Computed values

trititanium aluminide (0001) (P63/mmc) on copper(I) bromide (110) (F-43m) by r2SCAN+rVV10 with HSE06 band edges (remark: this method failed a lab check: a barrier's change between two metals on one substrate) → ΦBn 1.18 eV, ΦBp 1.01 eV
BaMoO3(100) (Pm-3m) on lead titanate (100) (P4mm) by r2SCAN+rVV10 with HSE06 band edges (remark: this method failed a lab check: a barrier's change between two metals on one substrate) → ΦBn 0.573 eV, ΦBp 2.28 eV